Task: estimate the PET-OMat-S (machine-learned potential) result for InScYN$_{3}$ [P3m1, trigonal].
Answer: unit cell volume (Z = 1) 78.44 Å³

Q: What does BEEF-vdW give for CrCo$_{2}$Te$_{4}$ [P$\bar{4}$2m, tetragonal] (remark: not the ground state; doubtful)?
A: The unit cell volume (Z = 1) is 192.2 Å³.

Task: estimate the r²SCAN+rVV10 result for tetragonal sodium aluminum hydride.
Answer: unit cell volume 263.5 Å³, number of atoms in the cell 24 and volume per atom 10.98 Å³

Task: estimate the PBEsol result for ordered BaCl$_{0.4}$Br$_{1.6}$ [P4/n, tetragonal].
Answer: unit cell volume (30 atoms) 1014 Å³ and volume per atom 33.78 Å³

Q: What does r2SCAN give for CoFeB$_{2}$ [P2$_{1}$/m, monoclinic]?
A: The unit cell volume is 62.56 Å³, the number of atoms in the cell is 8 and the volume per atom is 7.820 Å³.

Q: What does MACE-MPA-0 (machine-learned potential) give for Al$_{5}$Co$_{4}$Nb [P4/mmm, tetragonal]?
A: The unit cell volume is 125.6 Å³ and the number of formula units Z is 1.

Task: estimate the r²SCAN+D4 result for Hf$_{2}$TeO$_{6}$ [P2$_{1}$/c, monoclinic].
Answer: unit cell volume (36 atoms) 446.4 Å³

Task: estimate the r2SCAN result for Al$_{2}$B$_{3}$As$_{3}$Sb$_{2}$ [Imm2, orthorhombic].
Answer: unit cell volume (Z = 2) 383.5 Å³

Q: What does r2SCAN give for AuHf$_{2}$ [I4/mmm, tetragonal]?
A: The unit cell volume (Z = 2) is 121.6 Å³ and the volume per atom is 20.26 Å³.

Task: estimate the MACE-MPA-0 (machine-learned potential) result for NiRu$_{4}$ [Immm, orthorhombic].
Answer: unit cell volume 134.6 Å³, number of atoms in the cell 10 and volume per atom 13.46 Å³

Q: What does r2SCAN give for rhodium triarsenide [Im$\bar{3}$, cubic]?
A: The unit cell volume (32 atoms) is 615.0 Å³.

Q: What does rigid-ion Morse (force field) give for Mg4SiGeO8 [F-43m]?
A: The unit cell volume is 562.2 Å³, the number of formula units Z is 4 and the volume per atom is 10.04 Å³.

Q: What does LDA give for NiLaSc$_{2}$ [P4mm, tetragonal]?
A: The unit cell volume is 85.76 Å³ and the number of atoms in the cell is 4.

Q: What does r²SCAN+rVV10 give for VSeSN3Cl2 [P-1]?
A: The unit cell volume (Z = 2) is 295.4 Å³.

Task: estimate the AM05 result for CdZnS2 [P3m1].
Answer: unit cell volume 89.86 Å³ and number of atoms in the cell 4

Q: What does MACE-MPA-0 (machine-learned potential) give for MnCr$_{3}$As$_{4}$ [P2/m, monoclinic]?
A: The unit cell volume (Z = 1) is 131.9 Å³.

Q: What does PET-OMat-S+D3(BJ) (machine-learned potential) give for BiSbSeS$_{2}$ [R3m, rhombohedral]?
A: The unit cell volume (hexagonal axes) is 383.4 Å³ and the number of atoms in the cell is 15.

Q: What does PBEsol give for ZnLiRbS$_{2}$ [I$\bar{4}$m2, tetragonal]?
A: The unit cell volume is 209.5 Å³ and the number of formula units Z is 2.

Q: What does r2SCAN give for Mn4Ni15Pd [P4/mmm]?
A: The unit cell volume (Z = 1) is 226.0 Å³.

Task: estimate the r2SCAN result for GeMo$_{2}$O$_{8}$ [P2/c, monoclinic].
Answer: unit cell volume 245.3 Å³, number of atoms in the cell 22 and volume per atom 11.15 Å³

Q: What does r2SCAN give for Nb$_{3}$Ru$_{4}$K$_{8}$SbO$_{24}$ [Pm$\bar{3}$m, cubic]?
A: The unit cell volume is 488.0 Å³ and the number of formula units Z is 1.

Q: What does r2SCAN give for AlScZnO$_{4}$ [Imma, orthorhombic]?
A: The unit cell volume is 297.7 Å³ and the number of atoms in the cell is 28.

Q: What does r2SCAN give for Li5Cu(CN)6 [P31m]?
A: The unit cell volume is 237.6 Å³ and the number of atoms in the cell is 18.

Q: What does PBEsol give for Al$_{8}$N$_{2}$P$_{4}$SbAs [Fmm2, orthorhombic]?
A: The unit cell volume (Z = 4) is 1177 Å³ and the volume per atom is 18.39 Å³.